Calculated properties

| Crystal | Symmetry | Theory | Remark | Result |
|---|---|---|---|---|
| Zr3Mn8Zn | P3m1 | r2SCAN | - | mean atoms-in-molecules (AIM) charge on Zr 1.20 e; mean atoms-in-molecules (AIM) charge on Mn -0.42 e; mean atoms-in-molecules (AIM) charge on Zn -0.26 e |
| Mo<sub>15</sub>Sn<sub>2</sub>S<sub>19</sub> | P6<sub>3</sub>/m | r2SCAN | - | spontaneous magnetization 0.026 T; spin polarisation at the Fermi level 8 % |
| half-Heusler SnNiTh | - | r²SCAN+SOC | The undoped crystal's own electrons and holes change the coefficient by 10 μV/K or more up to 10¹⁹ per cm³ at 300 K, up to 10²⁰ at 600 K and up to 10²⁰ at 900 K, and the second set's often at heavier doping and lower temperature too. Those values, of which some even have their sign reversed, hang on the gap, and on giving electrons and holes the same relaxation time. HSE06 gives these bands a gap of 0.20 eV | thermoelectric power of the undoped crystal at room temperature with density-of-states scattering 180 uV/K; thermoelectric power of the undoped crystal at 600 K with density-of-states scattering 73 uV/K; thermoelectric power of the undoped crystal at 900 K with density-of-states scattering 26 uV/K |
| Li5CrBr2Cl6 | Cmmm | r²SCAN+U | - | Br quadrupolar coupling magnitude 147 MHz; highest NQR transition frequency for Br 73.7 MHz |
| GaCuOS | R-3m | PBEsol | - | volume 13 Å³/atom |
| CuNa<sub>2</sub>SbTe<sub>3</sub> | P2<sub>1</sub>3 | r²SCAN+rVV10 | - | net spin moment 0.0 Bohr magnetons per atom |
| Cr<sub>2</sub>K<sub>2</sub>HAsO<sub>10</sub> | P3<sub>2</sub> | r2SCAN | - | K 3p PDOS per atom integrated over occupied states 6.0; barycentre of the filled part of the K 3p band referenced to the valence band edge E<sub>v</sub> -10.35 eV; Cr 3d PDOS per atom integrated over occupied states 3.9; barycentre of the filled part of the Cr 3d band referenced to the valence band edge E<sub>v</sub> -3.30 eV; H 1s PDOS per atom integrated over occupied states 0.3; barycentre of the filled part of the H 1s band referenced to the valence band edge E<sub>v</sub> -7.01 eV |
| RbNd₂CuSeS₃ | Cmcm | r²SCAN+rVV10 | - | effective mass of holes in the a direction 0.40 m0; hole effective mass along c 1.4 m0; b-axis hole effective mass 5.4 m0 |
| CdCu<sub>2</sub>Sc<sub>3</sub> | P4/mmm | r2SCAN | - | R at λ = 450 nm 38 %; R at λ = 550 nm 40 %; R at λ = 633 nm 46 %; R at λ = 650 nm 47 % |
| NiFe | C2/m | r²SCAN+SOC | - | orbital moment μ<sub>L</sub> of Ni for b-axis magnetisation 0.047 Bohr magnetons |
| Ca<sub>3</sub>Na<sub>2</sub>Si<sub>6</sub>O<sub>16</sub> | P-1 | r2SCAN | - | 44 component of the elastic stiffness tensor in Voigt notation 42.1 GPa; 55 component of the elastic stiffness tensor in Voigt notation 41.5 GPa; 66 component of the elastic stiffness tensor in Voigt notation 24.5 GPa; 14 component of the elastic stiffness tensor in Voigt notation -7.8 GPa; 15 component of the elastic stiffness tensor in Voigt notation 1.4 GPa; 16 component of the elastic stiffness tensor in Voigt notation 0.0 GPa |
| Ag<sub>8</sub>Cr | I4/mmm | r2SCAN | - | product of resistivity and electron mean free path along the least favourable axis 13.8 ×10⁻¹⁶ Ω m²; degree of spin polarization of the current -20 % |